Computed values

r2SCAN+rVV10 predicts that tetragonal In2GaTe4 (I-42m, no. 121) has a Bader partial charge averaged over In sites of 0.72 e, a Bader partial charge averaged over Ga sites of 0.69 e and a Bader partial charge averaged over Te sites of -0.53 e.

DFT (r2SCAN) predicts that orthorhombic Pb4Zr2Sb2O13 (Imm2, no. 44) has a Bader partial charge averaged over Pb sites of 1.39 e, a Bader partial charge averaged over Zr sites of 2.70 e, a Bader partial charge averaged over Sb sites of 3.11 e and a Bader partial charge averaged over O sites of -1.32 e.

DFT (r2SCAN) predicts that orthorhombic Pd8Sn2B (Immm, no. 71) has a Bader partial charge averaged over Pd sites of -0.24 e, a Bader partial charge averaged over Sn sites of 0.81 e and a Bader partial charge averaged over B sites of 0.29 e.

r2SCAN+rVV10 gives triclinic C13H10BrNO2 (P-1, no. 2) a Bader partial charge averaged over C sites of 0.23 e, a Bader partial charge averaged over H sites of 0.08 e, a Bader partial charge averaged over O sites of -1.17 e, a Bader partial charge averaged over N sites of -1.29 e and a Bader partial charge averaged over Br sites of -0.09 e.

r2SCAN+rVV10 predicts that CsAu2UI8 (C2/m) has a Bader partial charge averaged over Cs sites of 0.85 e, a Bader partial charge averaged over Au sites of -0.02 e, a Bader partial charge averaged over U sites of 1.96 e and a Bader partial charge averaged over I sites of -0.35 e.

DFT (r2SCAN) gives orthorhombic Ca2Cu3P4 (Ibam, no. 72) a Bader partial charge averaged over Ca sites of 1.43 e, a Bader partial charge averaged over Cu sites of 0.15 e and a Bader partial charge averaged over P sites of -0.83 e.

r2SCAN+rVV10 gives orthorhombic Sr3GeI8 (C222, no. 21) a Bader partial charge averaged over Sr sites of 1.54 e, a Bader partial charge averaged over Ge sites of 0.78 e and a Bader partial charge averaged over I sites of -0.67 e.

DFT (r2SCAN) gives Y3Zn2 (P4/mbm) a Bader partial charge averaged over Y sites of 1.26 e and a Bader partial charge averaged over Zn sites of -1.88 e.

DFT (r2SCAN) predicts that orthorhombic BaMgInAl2 (Imm2, no. 44) has a Bader partial charge averaged over Ba sites of 1.18 e, a Bader partial charge averaged over Mg sites of 1.38 e, a Bader partial charge averaged over In sites of -1.51 e and a Bader partial charge averaged over Al sites of -0.53 e.

DFT (r2SCAN) gives rhombohedral Ba3Rh7P2 (R-3m, no. 166) a Bader partial charge averaged over Ba sites of 1.16 e, a Bader partial charge averaged over Rh sites of -0.50 e and a Bader partial charge averaged over P sites of 0.01 e.

DFT (r2SCAN) predicts that La2CuZn7 (P-4m2) has a Bader partial charge averaged over La sites of 1.49 e, a Bader partial charge averaged over Cu sites of -0.44 e and a Bader partial charge averaged over Zn sites of -0.36 e.

r2SCAN+rVV10 predicts that CsCdPbAs2 (C2/m) has a Bader partial charge averaged over Cs sites of 0.71 e, a Bader partial charge averaged over Cd sites of 0.48 e, a Bader partial charge averaged over Pb sites of 0.35 e and a Bader partial charge averaged over As sites of -0.77 e.

DFT (r2SCAN) gives MgHf2Zn3 (P4/mmm) a Bader partial charge averaged over Mg sites of 1.53 e, a Bader partial charge averaged over Hf sites of 1.00 e and a Bader partial charge averaged over Zn sites of -1.17 e.

r2SCAN+rVV10 predicts that monoclinic HgAuAsS3 (Cc, no. 9) has a Bader partial charge averaged over Hg sites of 0.56 e, a Bader partial charge averaged over Au sites of 0.18 e, a Bader partial charge averaged over As sites of 0.86 e and a Bader partial charge averaged over S sites of -0.53 e.

DFT (r2SCAN) gives La3Au2Zn4 (C2/m) a Bader partial charge averaged over La sites of 1.47 e, a Bader partial charge averaged over Au sites of -1.37 e and a Bader partial charge averaged over Zn sites of -0.42 e.

r2SCAN+rVV10 gives PHF2 (P212121) a Bader partial charge averaged over P sites of 2.16 e, a Bader partial charge averaged over H sites of -0.51 e and a Bader partial charge averaged over F sites of -0.82 e.